Simulation summary

TaNbSe (tantalum niobium selenide) (#129) by r2SCAN+rVV10 => formation enthalpy -0.62 eV/atom
HfZr2N3 (P-3m1) by r2SCAN => visible transmittance T_vis at a film thickness of 10 nm 63 %, spectral width of the hyperbolic regime 0.00 eV, average imaginary part of the interband relative permittivity (800–2500 nm) 12